DFT results

formula & space group & theory & remark & result \\
\hline
ordered Ba1.5Ca0.5WO3F4 & P1 & PBEsol & - & formation enthalpy -3.20 eV per atom \\
Ag4SiO4 & P42/n & Boltzmann equation in r2SCAN & - & fractional contribution of intermode tunnelling to κph at T = 300 K from the phonon Boltzmann equation in r2SCAN 27.06 %; max-to-min anisotropy ratio of the phonon thermal conductivity at 300 K from r²SCAN BTE calculations 1.38; lowest principal lattice thermal conductivity at 300 K from the phonon Boltzmann equation with r2SCAN force constants 0.83 W/m-K; average phonon linewidth-to-frequency ratio at 300 K from the Boltzmann transport equation with r2SCAN 5.77 %; average lattice thermal conductivity at 300 K from the Boltzmann transport equation with r2SCAN 1.04 W/m-K \\
SmTbGeCl2 & P3m1 & r2SCAN+rVV10 & 4f levels left out & energy above the convex hull 2 meV atom⁻¹; ρ_calc 5.60 g/cm^3 \\
FrCuHfSe3 & P21/m & r2SCAN+rVV10 & - & Fr-site Vzz -22.6 ×10²¹ V/m²; EFG asymmetry parameter η at the Fr site 0.41; Cu-site Vzz 2.11 ×10²¹ V/m²; EFG asymmetry parameter η at the Cu site 0.04; Cu quadrupolar coupling constant CQ (absolute value) 11.2 MHz; highest Cu NQR frequency 5.61 MHz \\